Calculated properties

crystal  space group  functional  result
Sn₃As₄  P6₃/m  r2SCAN  unit cell volume 460.3 Å³; number of atoms in the cell 14; volume per atom 32.88 Å³
ZnTaVO6  Cm  HSE06  cell volume (Z = 2) 211.9 Å³
CdZnCl₄  C2/m  PBE+D3(BJ)  unit cell volume 275.6 Å³; number of formula units Z 2
TaWMo2  Fm-3m  EAM (force field)  unit cell volume 260.3 Å³; number of formula units Z 4; volume per atom 16.27 Å³
CoMn₄O₈  C2/m  r2SCAN  volume of the unit cell 281.3 Å³; number of atoms in the cell 26
Pb₃HfTi₂O₉  Cmmm  SevenNet-0 (machine-learned potential)  volume of the conventional unit cell (Z = 2) 396.3 Å³
rock-salt KCl  -  BEEF-vdW  volume of the conventional unit cell (Z = 4) 266.6 Å³
ZrTa₂C₃  I4/mmm  PBEsol  volume of the conventional unit cell (Z = 2) 137.7 Å³